1. AlNi2Er2 (Immm, no. 71), dilute solid solution of silicon: DFT-r2SCAN (remark: it replaces Al) ΔH_soln (at solute saturation) 0.09 eV, relaxation volume ΔV_rel -5.0 Å³ per solute atom
2. Cu3Ti3O (Fd-3m, no. 227), dilute solid solution of niobium: DFT-r2SCAN (remark: it replaces Ti) ΔH_soln (at solute saturation) 0.50 eV, relaxation volume ΔV_rel 2.1 Å³ per solute atom
3. ZnCu2Zr (Fm-3m, no. 225), dilute solid solution of nickel: DFT-r2SCAN (remark: it replaces Cu) ΔH_soln (at solute saturation) 0.23 eV, relaxation volume ΔV_rel -1.3 Å³ per solute atom
4. Bi3Te2S (P-3m1, no. 164), dilute solid solution of aluminum: r2SCAN+rVV10 (remark: it replaces Bi) ΔH_soln (at solute saturation) 1.12 eV, relaxation volume ΔV_rel 1.3 Å³ per solute atom
5. Sn2Mg4Sr (P42/mnm, no. 136), dilute solid solution of ruthenium: DFT-r2SCAN (remark: it replaces Mg) ΔH_soln (at solute saturation) 1.39 eV, relaxation volume ΔV_rel -21.0 Å³ per solute atom
6. rock salt SnTe, dilute solid solution of copper: r2SCAN+rVV10 (remark: it replaces Sn) ΔH_soln (at solute saturation) 0.43 eV, relaxation volume ΔV_rel -20.4 Å³ per solute atom
7. ZnCaGe (P63/mmc, no. 194), dilute solid solution of niobium: DFT-r2SCAN (remark: it replaces Ca) ΔH_soln (at solute saturation) 2.08 eV, relaxation volume ΔV_rel -17.2 Å³ per solute atom, μ_solute 1.8 μ_B
8. AlB2-type ZrB2, dilute solid solution of aluminum: DFT-r2SCAN (remark: it replaces Zr) ΔH_soln (at solute saturation) 0.58 eV, relaxation volume ΔV_rel -4.7 Å³ per solute atom
9. V3CP (Cmcm, no. 63), dilute solid solution of aluminum: DFT-r2SCAN (remark: it replaces P) ΔH_soln (at solute saturation) 0.71 eV, relaxation volume ΔV_rel 3.7 Å³ per solute atom